Task: estimate the r2SCAN+U result for MnPtO4 (P21/c).
Answer: bulk over shear modulus 1.96, longitudinal sound speed 6.70 km/s, transverse sound speed 3.69 km/s, mean sound speed 4.12 km/s, Debye temperature 569 K and minimum lattice thermal conductivity 1.7 W/(m K)

Q: What does r2SCAN+U give for RbFe(HPO₃)₂ (P6₃mc, no. 186)?
A: The bulk over shear modulus is 1.77, the longitudinal sound speed is 5.32 km/s, the transverse sound speed is 3.02 km/s, the mean sound speed is 3.36 km/s, the Debye temperature is 423 K and the minimum lattice thermal conductivity is 1.1 W/(m K).

Q: What does DFT (r2SCAN) give for Mn₄C (Pm-3m, no. 221) (remark: metallic, and in good metals electrons carry most of the heat)?
A: The bulk over shear modulus is 1.10, the longitudinal sound speed is 6.15 km/s, the transverse sound speed is 3.94 km/s, the mean sound speed is 4.33 km/s, the Debye temperature is 552 K and the minimum lattice thermal conductivity is 1.4 W/(m K).

Task: estimate the DFT (r2SCAN) result for LuYO₃ (P6₃/mmc, no. 194).
Answer: bulk over shear modulus 2.27, longitudinal sound speed 5.85 km/s, transverse sound speed 3.08 km/s, mean sound speed 3.44 km/s, Debye temperature 419 K and minimum lattice thermal conductivity 1.1 W/(m K)